| crystal | symmetry | system | method | result |
|---|---|---|---|---|
| Li3AmSb2 | P-3m1 | - | r2SCAN | rms displacement at 298 K (Li, c) 0.159 Å; rms displacement at 298 K (Li, perpendicular to c) 0.142 Å; rms displacement at 298 K (Am, c) 0.089 Å; rms displacement at 298 K (Am, perpendicular to c) 0.094 Å; rms displacement at 298 K (Sb, c) 0.104 Å; rms displacement at 298 K (Sb, perpendicular to c) 0.097 Å |
| Ag2ICl | P4/mmm | - | r2SCAN | volume 25.3 Å³/atom |
| FeB | P-6m2 | (11-20)-plane biaxial strain: +2.25%, cell clamped out of plane | PBEsol | lowest optical phonon at the zone centre (negative if imaginary) 534.9 cm⁻¹ |
| Sr2La2O5 | Cmcm | - | r2SCAN | calculated Kane energy of the transition across the least direct gap 0.01 eV |
| MgPb3TeS2Se | P1 | under 0.5 GPa | HSE06 | volume 27.2 Å³/atom |
| Ti2Ta2Co | I4/mmm | - | HSE06 | density of states within about 0.4 eV of the Fermi level 0.844 states/eV per atom; largest spin moment on one atom 1.626 μB |
| BaCa2MgSi2O8 | P-3m1 | - | r2SCAN | formation energy -3.25 eV/atom |
| CoAuS2 | P63/mmc | - | HSE06 | calculated band gap 1.27 eV |
| Ga4SnS7 | Pc | Mg atom occupying a Ga lattice site (Mg_{Ga}), site at 0.5 0.07 0.0, multiplicity 2, Wyckoff letter a | r2SCAN with HSE06 band edges | transition level above valence band (0/-1) 0.81 eV; transition level below conduction band (0/-1) 2.44 eV |
| Al(111) deposited on ThIr5(10-10) | - | - | r2SCAN+rVV10 | work of separation 4.04 J/m²; shortest distance across 2.35 Å; contact potential -1.49 eV |
| TaTe4 | P4/mcc | holes | HSE06+SOC | Seebeck coefficient at 300 K (doping 1e+18 per cm³) -4 μV/K; Seebeck coefficient at 300 K (doping 1e+19 per cm³) -4 μV/K; Seebeck coefficient at 300 K (doping 1e+20 per cm³) -4 μV/K; Seebeck coefficient at 300 K (doping 1e+21 per cm³) -5 μV/K |
| Ta4FeGe | P4/mcc | - | r2SCAN+SOC | orbital moments (spins along c, Fe) 0.099 μB; orbital moments (spins along b, Ta) -0.007 μB; orbital moments (spins along b, Fe) 0.049 μB |